Calculated properties

InB₃N₂Sb₂ (space group P4̄m2) by PET-MAD-S 1.6 (machine-learned potential) -> unit cell volume (Z = 1) 113.9 Å³, volume per atom 14.23 Å³
Fe₂CoIr (space group Fm3̄m) by DFT (r2SCAN) -> unit cell volume (16 atoms) 202.9 Å³, volume per atom 12.68 Å³
cubic Ag₂O (space group Pn3̄m) by RPBE -> unit cell volume (Z = 2) 117.5 Å³
ZnSe (space group R3m) by PET-MAD-S 1.6 (machine-learned potential) -> unit cell volume (hexagonal axes) 683.5 Å³, number of atoms in the cell 30, volume per atom 22.78 Å³